First-principles data

According to r²SCAN, the (101) BaAuSn3 surface (I4mm) (top layer half a plane of Ba, then Sn and Au and, on the other side, top layer half a plane of Ba, then Sn and Sn) has a mean surface energy of 0.60 J/m² and a mean tensile surface stress averaged over directions of 0.8 N/m.
At the r²SCAN level, the (001) surface of Ca3Ag2Zn (P4/mmm) (ending in Ca over Zn and, on the other side, ending in Ag over Ca and Ag) shows a mean surface energy of 0.80 J/m² and a mean tensile surface stress averaged over directions of 0.2 N/m.
At the r2SCAN+rVV10 level, the (01-120) HgGa4As4Se surface (R3m) (top layer Se, then HgGa4As4 and, on the other side, top layer HgGa4As4, then Se) shows a mean surface energy of 0.73 J/m² and a mean tensile surface stress averaged over directions of 0.5 N/m.
At the r2SCAN+U level, the (013) surface of Ag2MgFeF7 (Imma) (ending in 2 F over F and, on the other side, ending in 2 F over 2 F and AgMg2Fe) shows a mean surface energy of 0.57 J/m², a filled surface states above valence top of 0.56 eV, an empty surface states below conduction bottom of 0.24 eV and a mean tensile surface stress averaged over directions of 0.6 N/m.
According to r²SCAN, the (100) V3Al surface (Pm-3n) (top layer V2Al, then V and, on the other side, top layer V, then V2Al) has a mean surface energy of 2.30 J/m² and a mean tensile surface stress averaged over directions of 1.7 N/m.
According to r²SCAN, the (001) CuV6O15 surface (P-1) (top layer Cu, then 2 O and, on the other side, top layer 2 V, then O, O, O, O, O, O, O, O, 2 V, Cu, 2 O, 2 O, 2 O, 2 V and V2O2) has a mean surface energy of 0.78 J/m² and a mean tensile surface stress averaged over directions of 0.2 N/m.
According to r²SCAN, the (01-11) surface of Ba3Y2WO9 (P-3m1) (ending in Y2WO6 over O and, on the other side, ending in O over Ba) has a mean surface energy of 1.01 J/m², a filled surface states above valence top of 0.56 eV and a mean tensile surface stress averaged over directions of 1.2 N/m.
According to r²SCAN, the (0001) yttrium hexacyanocobaltate surface (P63/mmc) (top layer half a plane of Co, then 3 C) has a mean surface energy of 0.89 J/m², a filled surface states above valence top of 2.79 eV, an empty surface states below conduction bottom of 1.67 eV and a mean tensile surface stress averaged over directions of 0.2 N/m.
At the r²SCAN level, the (101) YFe6Ga6 surface (Immm) (top layer Ga, then Ga and 4 Fe and, on the other side, top layer YFe2Ga2, then Ga) shows a mean surface energy of 1.65 J/m² and a mean tensile surface stress averaged over directions of 0.5 N/m.
According to r²SCAN, the (110) MnV5O12 surface (C2) (top layer half a plane of O, then VO (out of VO2) and O and, on the other side, top layer O (out of VO2), then V, half a plane of O and O) has a mean surface energy of 0.48 J/m² and a mean tensile surface stress averaged over directions of 0.4 N/m.
At the r2SCAN+rVV10 level, the (112) surface of Cu2ZnGeTe4 (I-4) (ending in 4 Te over Cu2ZnGe and, on the other side, ending in Cu2ZnGe over 4 Te) shows a mean surface energy of 0.52 J/m² and a mean tensile surface stress averaged over directions of 0.4 N/m.
According to r²SCAN, the (001) V6MoMn surface (P4/mmm) (top layer VMn, then 2 V and, on the other side, top layer 2 V, then VMo) has a mean surface energy of 2.47 J/m² and a mean tensile surface stress averaged over directions of 0.0 N/m.